- monoclinic Na3MnF6 (sodium hexafluoromanganate(III)) in #14: r2SCAN+U magnetic moment 0.40 μB per atom
- MoTe2 in P63mc, sheet, 2 layers: HSE06+BSE binding energy of the lowest direct exciton 0.278 eV, energy of the lowest bright exciton 1.215 eV
- trigonal ZnCdTe2 in #156: r2SCAN+rVV10 energy above hull 25 meV/atom, cohesive energy 2.51 eV/atom, density 5.74 g/cm³, formation energy with spin-orbit coupling -0.492 eV/atom
- rhombohedral NiMgF6 in #148, T = 300 K: r2SCAN+U cubic forces at classical thermal displacements percent of harmonic 16, four phonon percent of heat carrying phonons scattering 10, tunnelling percent of conductivity 3
- triclinic MgZr(PO4)2·4H2O in #2: DFT (r2SCAN) mean phonon frequency (Mg) 325 cm-1, mean phonon frequency (Zr) 231 cm-1, mean phonon frequency (H) 1682 cm-1, mean phonon frequency (P) 650 cm-1, mean phonon frequency (O) 471 cm-1
- RbCe2Br7 in Cmmm: r2SCAN+U shifted to the HSE06 gap refractive index at 589 nm (along a) 1.73, refractive index at 589 nm (along b) 1.74, refractive index at 589 nm (along c) 1.70
- cubic CaLi6Cl8 in #225: r2SCAN+SOC valence split off energy 0.13 eV, valence spin splitting 0.00 meV, valence spin splitting coefficient α 0.00 eV Å, conduction spin splitting 0.00 meV, conduction spin splitting coefficient α 0.00 eV Å
- NaCa2C3H in P4/mbm: DFT (r2SCAN) energy above hull 32 meV/atom, cohesive energy 4.61 eV/atom, density 2.51 g/cm³
- orthorhombic Pb2CsI5 in #65: r2SCAN+rVV10 (remark: without LO-TO splitting) highest zone-center phonon 111 cm⁻¹
- tetragonal MnW3Nb4 in #123: DFT (r2SCAN) log moment slope with log volume 3.88, hydrostatic bulk modulus 193 GPa
- Ti3Rh5 in Pbam, (010) surface, ending in half a plane of TiRh over Rh: DFT (r2SCAN) outer atoms move out from slab middle (Ti) -0.38 Å, outer atoms move out from slab middle (Rh) -0.16 Å
- rhombohedral CdI2 (cadmium iodide) in #166: r2SCAN+rVV10 vibrational free energy (50 K) 12 meV/atom, vibrational free energy (100 K) 2 meV/atom, vibrational free energy (200 K) -34 meV/atom, vibrational free energy (298 K) -83 meV/atom, vibrational free energy (600 K) -276 meV/atom, vibrational free energy (1000 K) -592 meV/atom
- Na3ScF6 in P21/c: NEVPT2 energy of Cr³⁺'s ⁴T2 band 2.02 eV, energy of Cr³⁺'s ⁴T1(F) band 3.05 eV
- tetragonal Ga5Mn2 in #127, (100) surface: the study of adsorption in BEEF-vdW (on RPBE's structures) spread of the adsorption energy of O over BEEF-vdW's ensemble 0.32 eV, spread of the adsorption energy of N over BEEF-vdW's ensemble 0.32 eV, spread of the adsorption energy of N less that of O over BEEF-vdW's ensemble 0.22 eV
- AgPt2S4 in Fd-3m: DFT (r2SCAN) volume 19.3 Å³ per atom
- monoclinic ErDyLi2S4 in #10: hybrid DFT (HSE06) (remark: 4f levels left out) calculated band gap 2.87 eV